{"formula": "LiBiW2O8", "sg": "P2/c", "xc": "r2SCAN meta-GGA", "unit cell volume [Å³]": 305.5, "number of formula units Z": 2}
{"formula": "orthorhombic Sr₂ZrTiO₆", "sg": "Pmm2, no. 25", "xc": "SevenNet-0+D3(BJ) (machine-learned potential)", "unit cell volume [Å³]": 135.2, "number of atoms in the cell": 10, "volume per atom [Å³]": 13.52}
{"formula": "trigonal ordered Cd₀.₂Zn₀.₈S", "sg": "P3m1, no. 156", "xc": "r2SCAN meta-GGA", "unit cell volume (20 atoms) [Å³]": 413.4}
{"formula": "cubic MnAl₃", "sg": "Pm-3m, no. 221", "xc": "DFT-LDA", "unit cell volume (4 atoms) [Å³]": 53.86}
{"formula": "cubic RhNi₇", "sg": "Fm-3m, no. 225", "xc": "r2SCAN meta-GGA", "unit cell volume [Å³]": 355.5, "number of atoms in the cell": 32, "volume per atom [Å³]": 11.11}
{"formula": "monoclinic Cu₅Si₂Se₇", "sg": "C2, no. 5", "xc": "r2SCAN meta-GGA", "unit cell volume [Å³]": 576.2, "number of formula units Z": 2}
{"formula": "Ru2Br5Cl13", "sg": "P1", "xc": "r2SCAN+rVV10", "unit cell volume [Å³]": 633.2, "number of formula units Z": 1, "volume per atom [Å³]": 31.66}
{"formula": "tetragonal LaRuIrB₂", "sg": "I-4m2, no. 119", "xc": "HSE12s", "unit cell volume (10 atoms) [Å³]": 156.6}
{"formula": "monoclinic Ga₅AlN₃As₃", "sg": "Pm, no. 6", "xc": "DFT (PBEsol)", "unit cell volume (12 atoms) [Å³]": 194.9}
{"formula": "cubic HfS₂", "sg": "Fd-3m, no. 227", "xc": "r2SCAN meta-GGA", "remark": "doubtful", "unit cell volume [Å³]": 1102, "number of formula units Z": 16, "volume per atom [Å³]": 22.96}
{"formula": "monoclinic ZnMnTe₂", "sg": "Cm, no. 8", "xc": "PBE+U", "unit cell volume (Z = 2) [Å³]": 251.7}
{"formula": "monoclinic Sm₃RuGa₃", "sg": "C2/m, no. 12", "xc": "r2SCAN+rVV10", "unit cell volume [Å³]": 630.3, "number of atoms in the cell": 28}
{"formula": "orthorhombic MgHgZnS₃", "sg": "Imm2, no. 44", "xc": "r2SCAN meta-GGA", "unit cell volume (Z = 2) [Å³]": 271.3}
{"formula": "orthorhombic LiAg₃", "sg": "Fmmm, no. 69", "xc": "MACE-MPA-0 (machine-learned potential)", "unit cell volume [Å³]": 277.4, "number of atoms in the cell": 16}
{"formula": "triclinic Ti₈FeCo₃In₄", "sg": "P1, no. 1", "xc": "r2SCAN meta-GGA", "unit cell volume (Z = 1) [Å³]": 266.6, "volume per atom [Å³]": 16.66}
{"formula": "monoclinic GaAl₄P₄Sb", "sg": "C2, no. 5", "xc": "GFN1-xTB (tight binding)", "unit cell volume [Å³]": 448.2, "number of atoms in the cell": 20}